Calculated properties

Within r2SCAN+rVV10, C2H8N8O6Sr (space group C2/c) is found to have a shear modulus of 10.6 GPa, an elastic modulus of 29.0 GPa, a Poisson's ratio ν of 0.37, a crystal density of 2.22 g/cm^3, an incompressibility K of 33.2 GPa and a universal elastic anisotropy index of 2.1.
NaCeNiF6 (space group P-31c) was studied in HSE06, where its calculated lowest direct bandgap equals 4.40 eV.
Within r2SCAN, La2InSi2 (space group P4/mbm) is found to have a PDOS(EF) of lanthanum 5d orbitals per eV per atom of La of 0.51, a PDOS(EF) of lanthanum 4f orbitals per eV per atom of La of 0.084, a PDOS(EF) of indium 5s orbitals per eV per atom of In of 0.22, a PDOS(EF) of indium 5p orbitals per eV per atom of In of 0.20 and a PDOS(EF) of silicon 3p orbitals per eV per atom of Si of 0.22.
Within r2SCAN, Y5Cu4Al (space group P4/mmm) is found to have an ε′(633 nm) of -0.87 and an imaginary part of the relative permittivity at 633 nm of 13.